First-principles data

| Compound | Symmetry | Method | W-site V_zz [×10²¹ V/m²] | W-site field-gradient asymmetry parameter | O-site V_zz [×10²¹ V/m²] | O-site field-gradient asymmetry parameter | Magnitude of the O quadrupole coupling constant [MHz] | Highest nuclear quadrupole resonance frequency of oxygen [MHz] |
|---|---|---|---|---|---|---|---|---|
| monoclinic WO2F | C2/c | r2SCAN+U | 55.8 | 0.67 | -2.91 | 0.46 | 1.80 | 0.521 |